{"compound": "gold titanium nitride (Au4Ti5N4)", "space_group": "P-3m1, no. 164", "method": "r²SCAN", "remark": "the magnetic order is undecided", "total spin moment [μB/formula unit]": 0.68}
{"compound": "barium copper indium sulfide (BaCuInS3)", "space_group": "Pmn2_1, no. 31", "method": "r2SCAN+rVV10", "total spin moment [μB/formula unit]": 0.00}
{"compound": "cobalt palladium selenide (CoPd2Se2)", "space_group": "Ibam, no. 72", "method": "r²SCAN", "total spin moment [μB/formula unit]": 0.00}
{"compound": "intermetallic Ni2TiAl", "space_group": "Fm-3m, no. 225", "method": "PBE+D3", "total spin moment [μB/formula unit]": 0.00}
{"compound": "Y4ZrCu5", "space_group": "P4/mmm", "method": "r²SCAN", "total spin moment [μB/formula unit]": 0.65}
{"compound": "yttrium zirconium nitride (Y2Zr2N3)", "space_group": "R-3m, no. 166", "method": "r²SCAN", "remark": "the magnetic order is undecided", "total spin moment [μB/formula unit]": 0.30}
{"compound": "Li3SbO4", "space_group": "C2/c", "method": "r²SCAN", "total spin moment [μB/formula unit]": 0.00}
{"compound": "Cr2PCl", "space_group": "R3m, no. 160", "method": "RPBE", "remark": "another spin order may be lower", "total spin moment [μB/formula unit]": 8.0}
{"compound": "Nb9O21(AsO4)", "space_group": "I-4, no. 82", "method": "r2SCAN+rVV10", "total spin moment [μB/formula unit]": 0.00}
{"compound": "sodium neptunium titanium sulfide (Na2NpTiS4)", "space_group": "P2/m, no. 10", "method": "r²SCAN", "total spin moment [μB/formula unit]": 0.00}
{"compound": "CsCl-type HfRh", "method": "revTPSS", "total spin moment [μB/formula unit]": 0.00}
{"compound": "AlP3O9", "space_group": "Pnma", "method": "r2SCAN+rVV10", "total spin moment [μB/formula unit]": 0.00}
{"compound": "zinc manganese oxide (Zn2Mn3O8)", "space_group": "P4_332, no. 212", "method": "r2SCAN+U", "total spin moment [μB/formula unit]": 9.00}
{"compound": "intermetallic AgZn3", "space_group": "P-6m2, no. 187", "method": "r²SCAN", "total spin moment [μB/formula unit]": 0.00}
{"compound": "UNbO4(OH)2", "space_group": "P21", "method": "r2SCAN+rVV10", "remark": "the magnetic order is undecided", "total spin moment [μB/formula unit]": 0.00}
{"compound": "HfVSe4", "space_group": "P21/c", "method": "HSE06", "remark": "another spin order may be lower", "total spin moment [μB/formula unit]": 1.08}
{"compound": "thallium calcium hafnium sulfide (Tl2CaHfS4)", "space_group": "C2/c, no. 15", "method": "r2SCAN+rVV10", "total spin moment [μB/formula unit]": 0.00}
{"compound": "sodium indium tin antimonide (NaInSn2Sb4)", "space_group": "I-4, no. 82", "method": "r²SCAN", "total spin moment [μB/formula unit]": 0.00}
{"compound": "Ba24(BO3)8P7F", "space_group": "Cm, no. 8", "method": "r²SCAN", "total spin moment [μB/formula unit]": 0.00}
{"compound": "AgMnTeO6", "space_group": "P-31c, no. 163", "method": "r²SCAN", "total spin moment [μB/formula unit]": 2.00}
{"compound": "KNaLi2Ti2Cr2Se8", "space_group": "C2/m, no. 12", "method": "MS0", "remark": "another spin order may be lower", "total spin moment [μB/formula unit]": 8.0}
{"compound": "magnesium cobalt tantalum oxide (Mg2CoTa2O8)", "space_group": "C2/c, no. 15", "method": "r2SCAN+U", "total spin moment [μB/formula unit]": 0.00}
{"compound": "lead bismuth telluride (Pb7BiTe8)", "space_group": "Fm-3m, no. 225", "method": "r²SCAN", "total spin moment [μB/formula unit]": 0.00}
{"compound": "intermetallic LaMnNi2", "space_group": "R-3m, no. 166", "method": "r²SCAN", "total spin moment [μB/formula unit]": 3.90}